TaCr3Al2C2 [P3m1] by DFT (r2SCAN) → Vzz at the Ta nucleus 20.7 ×10²¹ V/m², η of the EFG at Ta 0.12, magnitude of e²qQ/h at the Ta site 1586 MHz, highest nuclear quadrupole resonance frequency of tantalum 339 MHz
Sr2Au3Al4Si [P-4m2] by DFT (r2SCAN) → Vzz at the Sr nucleus 2.77 ×10²¹ V/m², η of the EFG at Sr 0.78, magnitude of e²qQ/h at the Sr site 20.4 MHz, highest nuclear quadrupole resonance frequency of strontium 3.23 MHz, Vzz at the Si nucleus -4.29 ×10²¹ V/m², η of the EFG at Si 0.00
CaCu5-type GdCu5 by DFT (r2SCAN) → Vzz at the Gd nucleus 11.8 ×10²¹ V/m², η of the EFG at Gd 0.00, magnitude of e²qQ/h at the Gd site 362 MHz, highest nuclear quadrupole resonance frequency of gadolinium 181 MHz
Ni2MnGa [I4/mmm] by DFT (r2SCAN) → Vzz at the Ni nucleus -1.98 ×10²¹ V/m², η of the EFG at Ni 0.00, magnitude of e²qQ/h at the Ni site 7.76 MHz, highest nuclear quadrupole resonance frequency of nickel 3.88 MHz, Vzz at the Mn nucleus -0.23 ×10²¹ V/m², η of the EFG at Mn 0.00
Sc2ZrCo9 [R-3m] by DFT (r2SCAN) → Vzz at the Sc nucleus 0.33 ×10²¹ V/m², η of the EFG at Sc 0.00, magnitude of e²qQ/h at the Sc site 1.77 MHz, highest nuclear quadrupole resonance frequency of scandium 0.379 MHz, Vzz at the Zr nucleus 8.37 ×10²¹ V/m², η of the EFG at Zr 0.00
FePd4Zn [P4/mmm] by DFT (r2SCAN) → Vzz at the Fe nucleus 1.00 ×10²¹ V/m², η of the EFG at Fe 0.00, Vzz at the Zn nucleus -0.84 ×10²¹ V/m², η of the EFG at Zn 0.00, magnitude of e²qQ/h at the Zn site 2.48 MHz, highest nuclear quadrupole resonance frequency of zinc 0.744 MHz
V4Fe3Ru [P4/mmm] by DFT (r2SCAN) → Vzz at the V nucleus 0.14 ×10²¹ V/m², η of the EFG at V 0.16, magnitude of e²qQ/h at the V site 0.182 MHz, highest nuclear quadrupole resonance frequency of vanadium 0.039 MHz, Vzz at the Ru nucleus 0.78 ×10²¹ V/m², η of the EFG at Ru 0.00
Gd4GaSbS9 [Aea2] by DFT (r2SCAN) → Vzz at the Ga nucleus -1.91 ×10²¹ V/m², η of the EFG at Ga 0.68, magnitude of e²qQ/h at the Ga site 7.92 MHz, highest nuclear quadrupole resonance frequency of gallium 4.26 MHz, Vzz at the Sb nucleus -25.6 ×10²¹ V/m², η of the EFG at Sb 0.67
Tl2CaCdF6 [P4/mmm] by DFT (r2SCAN) → Vzz at the Tl nucleus -0.108 ×10²¹ V/m², η of the EFG at Tl 0.00, Vzz at the Ca nucleus 0.76 ×10²¹ V/m², η of the EFG at Ca 0.00, magnitude of e²qQ/h at the Ca site 0.746 MHz, highest nuclear quadrupole resonance frequency of calcium 0.160 MHz
MgMn2Au4Al [P4/mmm] by DFT (r2SCAN) → Vzz at the Mg nucleus -0.14 ×10²¹ V/m², η of the EFG at Mg 0.00, magnitude of e²qQ/h at the Mg site 0.675 MHz, highest nuclear quadrupole resonance frequency of magnesium 0.202 MHz, Vzz at the Al nucleus 0.28 ×10²¹ V/m², η of the EFG at Al 0.00
TiCu3Zn [Cmcm] by DFT (r2SCAN) → Vzz at the Ti nucleus 0.58 ×10²¹ V/m², η of the EFG at Ti 0.30, magnitude of e²qQ/h at the Ti site 3.47 MHz, highest nuclear quadrupole resonance frequency of titanium 0.736 MHz, Vzz at the Zn nucleus 1.06 ×10²¹ V/m², η of the EFG at Zn 0.35
NaCaScBr6 [P-31c] by r²SCAN+rVV10 → Vzz at the Br nucleus -11.9 ×10²¹ V/m², η of the EFG at Br 0.91, magnitude of e²qQ/h at the Br site 88.8 MHz, highest nuclear quadrupole resonance frequency of bromine 50.2 MHz
Sr5Ge2 [C2/c] by DFT (r2SCAN) → Vzz at the Ge nucleus 3.09 ×10²¹ V/m², η of the EFG at Ge 0.58, magnitude of e²qQ/h at the Ge site 14.6 MHz, highest nuclear quadrupole resonance frequency of germanium 2.37 MHz
LiTl2RhCl6 [P-3m1] by r²SCAN+rVV10 → Vzz at the Rh nucleus 0.59 ×10²¹ V/m², η of the EFG at Rh 0.00, Vzz at the Cl nucleus 17.1 ×10²¹ V/m², η of the EFG at Cl 0.11, magnitude of e²qQ/h at the Cl site 33.8 MHz, highest nuclear quadrupole resonance frequency of chlorine 16.9 MHz
CaPd4ZnSn2 [R-3m] by DFT (r2SCAN) → Vzz at the Ca nucleus -1.01 ×10²¹ V/m², η of the EFG at Ca 0.00, magnitude of e²qQ/h at the Ca site 0.994 MHz, highest nuclear quadrupole resonance frequency of calcium 0.213 MHz, Vzz at the Zn nucleus -2.56 ×10²¹ V/m², η of the EFG at Zn 0.00
LaCoSn2 [Cmcm] by DFT (r2SCAN) → Vzz at the Co nucleus -3.22 ×10²¹ V/m², η of the EFG at Co 0.10, magnitude of e²qQ/h at the Co site 32.7 MHz, highest nuclear quadrupole resonance frequency of cobalt 6.99 MHz
SrPd2As2 [I4/mmm] by DFT (r2SCAN) → Vzz at the Sr nucleus -2.20 ×10²¹ V/m², η of the EFG at Sr 0.00, magnitude of e²qQ/h at the Sr site 16.2 MHz, highest nuclear quadrupole resonance frequency of strontium 2.70 MHz, Vzz at the As nucleus -13.9 ×10²¹ V/m², η of the EFG at As 0.00
CaFeRuB2 [I-4m2] by DFT (r2SCAN) → Vzz at the Ca nucleus -3.80 ×10²¹ V/m², η of the EFG at Ca 0.00, magnitude of e²qQ/h at the Ca site 3.75 MHz, highest nuclear quadrupole resonance frequency of calcium 0.803 MHz, Vzz at the Fe nucleus 7.94 ×10²¹ V/m², η of the EFG at Fe 0.00
V4CoAuC2 [P-6m2] by DFT (r2SCAN) → Vzz at the Co nucleus -6.47 ×10²¹ V/m², magnitude of e²qQ/h at the Co site 65.7 MHz, highest nuclear quadrupole resonance frequency of cobalt 14.1 MHz
CaY2Co [C2/m] by DFT (r2SCAN) → Vzz at the Ca nucleus -1.48 ×10²¹ V/m², η of the EFG at Ca 0.52, magnitude of e²qQ/h at the Ca site 1.46 MHz, highest nuclear quadrupole resonance frequency of calcium 0.305 MHz, Vzz at the Co nucleus -3.72 ×10²¹ V/m², η of the EFG at Co 0.77
Sr6Sb2AsSe [P2_1/c] by r²SCAN+rVV10 → Vzz at the Sb nucleus -6.87 ×10²¹ V/m², η of the EFG at Sb 0.78, magnitude of e²qQ/h at the Sb site 90.3 MHz, highest nuclear quadrupole resonance frequency of antimony 24.8 MHz, Vzz at the As nucleus -5.62 ×10²¹ V/m², η of the EFG at As 0.98
NaAuC2 [P4/mmm] by DFT (r2SCAN) → Vzz at the Na nucleus 1.75 ×10²¹ V/m², η of the EFG at Na 0.00, magnitude of e²qQ/h at the Na site 4.41 MHz, highest nuclear quadrupole resonance frequency of sodium 2.20 MHz, η of the EFG at C 0.00
BaAg2In [R-3m] by DFT (r2SCAN) → Vzz at the In nucleus 7.93 ×10²¹ V/m², η of the EFG at In 0.00, magnitude of e²qQ/h at the In site 148 MHz, highest nuclear quadrupole resonance frequency of indium 24.7 MHz
Ag3ScSb3Se8 [R-3m] by DFT (r2SCAN) → Vzz at the Sc nucleus 0.22 ×10²¹ V/m², η of the EFG at Sc 0.00, magnitude of e²qQ/h at the Sc site 1.19 MHz, highest nuclear quadrupole resonance frequency of scandium 0.255 MHz, Vzz at the Sb nucleus 2.79 ×10²¹ V/m², η of the EFG at Sb 0.24
K2PuPd3H12 [R-3m] by DFT (r2SCAN) → Vzz at the K nucleus 1.19 ×10²¹ V/m², η of the EFG at K 0.03, magnitude of e²qQ/h at the K site 1.74 MHz, highest nuclear quadrupole resonance frequency of potassium 0.871 MHz, Vzz at the Pd nucleus -7.14 ×10²¹ V/m², η of the EFG at Pd 0.07
Pt4Cu3Al [I4/mmm] by DFT (r2SCAN) → Vzz at the Al nucleus -0.82 ×10²¹ V/m², η of the EFG at Al 0.00, magnitude of e²qQ/h at the Al site 2.91 MHz, highest nuclear quadrupole resonance frequency of aluminum 0.872 MHz
Sc2AlSn2 [Immm] by DFT (r2SCAN) → Vzz at the Sc nucleus -1.79 ×10²¹ V/m², η of the EFG at Sc 0.41, magnitude of e²qQ/h at the Sc site 9.50 MHz, highest nuclear quadrupole resonance frequency of scandium 2.00 MHz, Vzz at the Al nucleus 2.22 ×10²¹ V/m², η of the EFG at Al 0.59
Ca2Ag3Zn4In [P-4m2] by DFT (r2SCAN) → Vzz at the Ca nucleus 1.47 ×10²¹ V/m², η of the EFG at Ca 0.13, magnitude of e²qQ/h at the Ca site 1.45 MHz, highest nuclear quadrupole resonance frequency of calcium 0.310 MHz, Vzz at the In nucleus -6.45 ×10²¹ V/m², η of the EFG at In 0.00
Ca3Ag [Cmcm] by DFT (r2SCAN) → Vzz at the Ag nucleus 3.67 ×10²¹ V/m², η of the EFG at Ag 0.32
C4H10TeS2Br4 [P1] by r²SCAN+rVV10 → Vzz at the Te nucleus -3.80 ×10²¹ V/m², η of the EFG at Te 1
Pt9ZnGa2 [P4/mmm] by DFT (r2SCAN) → Vzz at the Zn nucleus 0.10 ×10²¹ V/m², η of the EFG at Zn 0.00, magnitude of e²qQ/h at the Zn site 0.303 MHz, highest nuclear quadrupole resonance frequency of zinc 0.091 MHz, Vzz at the Ga nucleus -0.08 ×10²¹ V/m², η of the EFG at Ga 0.00
Ba2Zn2O2TeSe [P3m1] by DFT (r2SCAN) → Vzz at the Te nucleus -9.54 ×10²¹ V/m², η of the EFG at Te 0.00, Vzz at the Se nucleus -15.9 ×10²¹ V/m², η of the EFG at Se 0.00